First-principles data

According to r2SCAN, LiBa3IrO6 in C2/c has an rms displacement of Li along the a axis at 298 K of 0.155 Å, a √⟨u_b²⟩ of Li at 298 K of 0.146 Å, an rms displacement of Li along c at 298 K of 0.162 Å, an rms displacement of Ba along the a axis at 298 K of 0.086 Å, a √⟨u_b²⟩ of Ba at 298 K of 0.082 Å and an rms displacement of Ba along c at 298 K of 0.083 Å.
At the r2SCAN level, SrMgGe in P4/nmm shows an rms displacement of Sr along c at 298 K of 0.103 Å, a root-mean-square displacement of strontium perpendicular to the c axis at 298 K of 0.106 Å, an rms displacement of Mg along c at 298 K of 0.103 Å, a root-mean-square displacement of magnesium perpendicular to the c axis at 298 K of 0.097 Å, an rms displacement of Ge along c at 298 K of 0.097 Å and a root-mean-square displacement of germanium perpendicular to the c axis at 298 K of 0.091 Å.
According to r2SCAN, K2Al2Sb2O7 in P-3m1, no. 164 has an rms displacement of O along c at 298 K of 0.129 Å and a root-mean-square displacement of oxygen perpendicular to the c axis at 298 K of 0.131 Å.
At the r2SCAN level, SrMnPtO6 in P312 shows an rms displacement of O along c at 298 K of 0.100 Å and a root-mean-square displacement of oxygen perpendicular to the c axis at 298 K of 0.091 Å.